crystal	symmetry	theory	result
La5Pd2Ga	I4/mcm	DFT-r2SCAN	ħω_p (intraband, unscreened) 1.78 eV; lowest of the three principal unscreened plasma energies 1.65 eV; lowest plasmon energy ħω_pl 11.15 eV; plasmonic FOM (−Re ε/Im ε) at 633 nm 0.45; solar energy absorption of an opaque layer 36 %; visible transmittance T_vis at a film thickness of 10 nm 27 %
RuPtZnAl	F4̄3m	DFT-PBEsol	density of states within about 0.2 eV of the Fermi energy 0.296 states/eV per atom; avg. Fermi velocity vF 7.724 10⁵ m/s; isotropic shear modulus μ (Hill approximation) 104.8 GPa; VRH Young's modulus 270.6 GPa; single-crystal elastic constant C11 327.6 GPa; single-crystal elastic constant C12 159.9 GPa